Compound  Symmetry  System  Theory  Result
Hg2Zn3SSe4  R3m  ε_biax = +1.2% in the (11-20) plane  Stillinger-Weber (force field)  volume per atom 24.6 A^3/atom
Cs2NpCl4F2  I4/mmm  -  r2SCAN+U  occupation n_5p per Cs atom 6.0; centroid of the occupied Cs 5p PDOS (E_VBM = 0) -6.72 eV; occupation n_6d per Np atom 1.5; centroid of the occupied Np 6d PDOS (E_VBM = 0) -3.10 eV; occupation n_5f per Np atom 3.7; centroid of the occupied Np 5f PDOS (E_VBM = 0) -0.74 eV
Ti3Cr2C2N3  I4mm  at 8 GPa  GGA-PBEsol  calculated Eg 0.00 eV
V2CuAu  P4mm  -  r²SCAN  occupation n_3d per V atom 3.9; V 3d-band center vs. EF (occupied states) -1.41 eV; occupation n_3d per Cu atom 9.7; Cu 3d-band center vs. EF (occupied states) -3.10 eV; occupation n_5d per Au atom 9.6; Au 5d-band center vs. EF (occupied states) -5.22 eV